Computed values

At the r²SCAN+rVV10 level, Zr2Te3 (R-3, #148) shows a hull distance of 2 meV atom⁻¹, an E_coh of 4.97 eV/atom, an electronic DOS g(EF) of 0.43 per eV per atom, an unrenormalised electronic heat capacity coefficient of 5.05 mJ/(mol K²), a ρ_calc of 6.62 g/cc and a DFT+SOC formation energy of -1.069 eV/atom.
According to DFT (r2SCAN), BaMgAsF (P4/nmm) has a constant-volume heat capacity at 50 K of 28.0 J/(mol K), a constant-volume heat capacity at 100 K of 60.8 J/(mol K), a constant-volume heat capacity at 200 K of 86.0 J/(mol K), a constant-volume heat capacity at 298 K of 93.2 J/(mol K), a constant-volume heat capacity at 600 K of 98.0 J/(mol K) and a constant-volume heat capacity at 1000 K of 99.2 J/(mol K).
According to r²SCAN+rVV10, a-S24Sb38Se14Te24 (remark: a learned potential made the glass) has a vibrational entropy at 300 K of 5.30 k_B per atom and a zero point energy EZP of 23.6 meV atom⁻¹.
According to DFT (r2SCAN), SrPdPt2O6 (Cmmm, #65) has a constant-volume heat capacity at 50 K of 29 J/(mol K), a constant-volume heat capacity at 100 K of 74 J/(mol K), a constant-volume heat capacity at 200 K of 145 J/(mol K), a constant-volume heat capacity at 298 K of 187 J/(mol K), a constant-volume heat capacity at 600 K of 230 J/(mol K) and a constant-volume heat capacity at 1000 K of 242 J/(mol K).
At the DFT (r2SCAN) level, Y3Ge2 (P4/mbm, #127) shows a hull distance of 80 meV atom⁻¹, an E_coh of 4.91 eV/atom, an electronic DOS g(EF) of 0.55 per eV per atom, an unrenormalised electronic heat capacity coefficient of 6.45 mJ/(mol K²) and a ρ_calc of 5.59 g/cc.
According to DFT (r2SCAN), Au3Ga (Imm2) has a hull distance of 57 meV atom⁻¹, an E_coh of 3.34 eV/atom, an electronic DOS g(EF) of 0.30 per eV per atom, an unrenormalised electronic heat capacity coefficient of 2.84 mJ/(mol K²), a ρ_calc of 15.76 g/cc and a DFT+SOC formation energy of -0.061 eV/atom.
According to DFT (r2SCAN), YHf2Ga4 (I4/mmm, #139) has a hull distance of 116 meV atom⁻¹, an E_coh of 4.59 eV/atom, an electronic DOS g(EF) of 0.57 per eV per atom, an unrenormalised electronic heat capacity coefficient of 9.38 mJ/(mol K²), a ρ_calc of 8.88 g/cc and a DFT+SOC formation energy of -0.561 eV/atom.
According to r²SCAN, quasi-harmonic to first order, at constant pressure, with the electrons' part, if any, La2Al2Sn3 (C2/m) has a constant-pressure heat capacity Cp at room temperature computed with the r2SCAN functional of 172.2 J/(mol K).
At the DFT (r2SCAN) level, SrF2 (P-62m) shows a constant-volume heat capacity at 50 K of 14.4 J/(mol K), a constant-volume heat capacity at 100 K of 38.4 J/(mol K), a constant-volume heat capacity at 200 K of 60.6 J/(mol K), a constant-volume heat capacity at 298 K of 67.8 J/(mol K), a constant-volume heat capacity at 600 K of 72.9 J/(mol K) and a constant-volume heat capacity at 1000 K of 74.1 J/(mol K). Experiment gives SrF2 (Fm-3m) a heat capacity of 70.2 J/(mol K) (300 K).
According to DFT (r2SCAN), ScVRu (Cmcm, #63) has a hull distance of 89 meV atom⁻¹, an E_coh of 5.37 eV/atom, an electronic DOS g(EF) of 0.64 per eV per atom, an unrenormalised electronic heat capacity coefficient of 4.53 mJ/(mol K²) and a ρ_calc of 6.90 g/cc.
According to DFT (r2SCAN), ScPdP (Pnma, #62) has a hull distance of 0.0 meV atom⁻¹, an E_coh of 5.17 eV/atom, an electronic DOS g(EF) of 0.03 per eV per atom, an unrenormalised electronic heat capacity coefficient of 0.24 mJ/(mol K²) and a ρ_calc of 6.40 g/cc.
According to DFT (r2SCAN), Ir4ZnAl3 (Pmmm, #47) has a hull distance of 7 meV atom⁻¹, an E_coh of 5.98 eV/atom, an electronic DOS g(EF) of 0.14 per eV per atom, an unrenormalised electronic heat capacity coefficient of 2.64 mJ/(mol K²), a ρ_calc of 14.16 g/cc and a DFT+SOC formation energy of -0.858 eV/atom.
According to DFT (r2SCAN), SrZnCr2O8 (R-3) has a phonon contribution to the entropy (T = 50 K) of 25 J/(mol K), a phonon contribution to the entropy (T = 100 K) of 80 J/(mol K), a phonon contribution to the entropy (T = 200 K) of 182 J/(mol K), a phonon contribution to the entropy (T = 298 K) of 263 J/(mol K), a phonon contribution to the entropy (T = 600 K) of 436 J/(mol K) and a phonon contribution to the entropy (T = 1000 K) of 578 J/(mol K).
According to r²SCAN, harmonic, BeHgGe2As4 (I-4, #82) has a first phonon band gap edge ratio from r2SCAN (upper/lower, 1 when there is no gap) of 1.04, a r2SCAN zero-point vibrational energy of 36.9 meV atom⁻¹ and an entropy of lattice vibrations at 298 K at the r2SCAN level of 260.8 J/(mol K).
According to DFT (r2SCAN), Sc4PtCu3 (R-3m, #166) has a hull distance of 0.0 meV atom⁻¹, an E_coh of 4.74 eV/atom, an electronic DOS g(EF) of 0.62 per eV per atom, an unrenormalised electronic heat capacity coefficient of 11.68 mJ/(mol K²), a ρ_calc of 6.86 g/cc and a DFT+SOC formation energy of -0.559 eV/atom.
According to r²SCAN, harmonic, MnFeB2 (Amm2, #38) has a first phonon band gap edge ratio from r2SCAN (upper/lower, 1 when there is no gap) of 1.39, a r2SCAN zero-point vibrational energy of 78.9 meV atom⁻¹ and an entropy of lattice vibrations at 298 K at the r2SCAN level of 57.2 J/(mol K).
At the DFT (r2SCAN) level, YbFe2P2 (I4/mmm, #139) shows a hull distance of 0.0 meV atom⁻¹, an E_coh of 4.46 eV/atom, an electronic DOS g(EF) of 0.59 per eV per atom, an unrenormalised electronic heat capacity coefficient of 7.00 mJ/(mol K²), a ρ_calc of 8.42 g/cc and a DFT+SOC formation energy of -0.844 eV/atom.
According to DFT (r2SCAN), Cr2HfS4 (C2/m, #12) has a constant-volume heat capacity at 50 K of 32.9 J/(mol K), a constant-volume heat capacity at 100 K of 88.2 J/(mol K), a constant-volume heat capacity at 200 K of 142.1 J/(mol K), a constant-volume heat capacity at 298 K of 158.2 J/(mol K), a constant-volume heat capacity at 600 K of 170.1 J/(mol K) and a constant-volume heat capacity at 1000 K of 172.9 J/(mol K).
At the r²SCAN, harmonic, at constant volume level, Ti2TaP6TeO24 (R3, #146) shows a constant-volume heat capacity at 298 K (r2SCAN, harmonic approximation) of 547 J/(mol K).
At the DFT (r2SCAN) level, TlHP2O7 (P21/c, #14) shows a constant-volume heat capacity at 50 K of 41 J/(mol K), a constant-volume heat capacity at 100 K of 79 J/(mol K), a constant-volume heat capacity at 200 K of 133 J/(mol K), a constant-volume heat capacity at 298 K of 169 J/(mol K), a constant-volume heat capacity at 600 K of 227 J/(mol K) and a constant-volume heat capacity at 1000 K of 251 J/(mol K).
At the r²SCAN+rVV10 level, TlSe-type TlInTe2 shows a phonon contribution to the entropy (T = 50 K) of 56.8 J/(mol K), a phonon contribution to the entropy (T = 100 K) of 109.6 J/(mol K), a phonon contribution to the entropy (T = 200 K) of 173.6 J/(mol K), a phonon contribution to the entropy (T = 298 K) of 212.4 J/(mol K), a phonon contribution to the entropy (T = 600 K) of 281.2 J/(mol K) and a phonon contribution to the entropy (T = 1000 K) of 332.0 J/(mol K).
According to PBEsol+DMFT, TiHfSSe3 (P3m1, #156) (under 1.5 GPa pressure) has an electronic specific-heat coefficient γ of 1.206 mJ/(mol K²).
According to DFT (r2SCAN), Sc2ZnGa (Fm-3m, #225) has a hull distance of 2 meV atom⁻¹, an E_coh of 3.65 eV/atom, an electronic DOS g(EF) of 0.65 per eV per atom, an unrenormalised electronic heat capacity coefficient of 6.16 mJ/(mol K²) and a ρ_calc of 5.06 g/cc.
At the r²SCAN+rVV10 level, YbAuBi (P63mc, #186) shows a hull distance of 56 meV atom⁻¹, an E_coh of 3.61 eV/atom, an electronic DOS g(EF) of 0.25 per eV per atom, an unrenormalised electronic heat capacity coefficient of 1.74 mJ/(mol K²), a ρ_calc of 12.66 g/cc and a DFT+SOC formation energy of -0.707 eV/atom.
At the DFT (r2SCAN) level, EuNiH3 (Pm-3m, #221) shows a hull distance of 20 meV atom⁻¹, an E_coh of 3.27 eV/atom, an electronic DOS g(EF) of 0.43 per eV per atom, an unrenormalised electronic heat capacity coefficient of 5.10 mJ/(mol K²) and a ρ_calc of 7.57 g/cc.
According to DFT (r2SCAN), AgAu5Zn2 (Pbam) has a hull distance of 29 meV atom⁻¹, an E_coh of 2.99 eV/atom, an electronic DOS g(EF) of 0.28 per eV per atom, an unrenormalised electronic heat capacity coefficient of 5.28 mJ/(mol K²), a ρ_calc of 15.28 g/cc and a DFT+SOC formation energy of -0.135 eV/atom.
At the DFT (r2SCAN) level, V3Rh3Pd2 (Pmmm) shows a hull distance of 75 meV atom⁻¹, an E_coh of 5.13 eV/atom, an electronic DOS g(EF) of 0.78 per eV per atom, an unrenormalised electronic heat capacity coefficient of 14.72 mJ/(mol K²) and a ρ_calc of 10.07 g/cc.
According to DFT (r2SCAN), Y (Fmm2, #42) has a hull distance of 49 meV atom⁻¹, an E_coh of 4.07 eV/atom, an electronic DOS g(EF) of 1.10 per eV per atom, an unrenormalised electronic heat capacity coefficient of 2.58 mJ/(mol K²) and a ρ_calc of 4.40 g/cc. In experiments on Y (hcp, P63/mmc), the density is 4.469 g/cm³ (300 K). In experiments on Y (hexagonal, P63/mmc), the cohesive energy is 4.39 eV per atom (298 K, heat of sublimation). In experiments on Y (α, P63/mmc), the Sommerfeld coefficient is 7.878 mJ/(mol K²).
At the PBEsol+DMFT level, LaCoAl5 (P4/mmm, #123) shows an electronic specific-heat coefficient γ of 4.641 mJ/(mol K²).
According to DFT (r2SCAN), Mn2BiTe (P-6m2, #187) has a hull distance of 99 meV atom⁻¹, an E_coh of 2.98 eV/atom, an electronic DOS g(EF) of 0.26 per eV per atom, an unrenormalised electronic heat capacity coefficient of 2.44 mJ/(mol K²), a ρ_calc of 7.55 g/cc and a DFT+SOC formation energy of -0.214 eV/atom.
At the DFT (r2SCAN) level, SrGeS2 (Pm, #6) shows a constant-volume heat capacity at 50 K of 30.4 J/(mol K), a constant-volume heat capacity at 100 K of 62.8 J/(mol K), a constant-volume heat capacity at 200 K of 86.8 J/(mol K), a constant-volume heat capacity at 298 K of 93.2 J/(mol K), a constant-volume heat capacity at 600 K of 98.0 J/(mol K) and a constant-volume heat capacity at 1000 K of 99.2 J/(mol K).
At the DFT (r2SCAN) level, CoRuP (F-43m, #216) shows a hull distance of 90 meV atom⁻¹, an E_coh of 5.20 eV/atom, an electronic DOS g(EF) of 1.07 per eV per atom, an unrenormalised electronic heat capacity coefficient of 7.53 mJ/(mol K²) and a ρ_calc of 8.35 g/cc.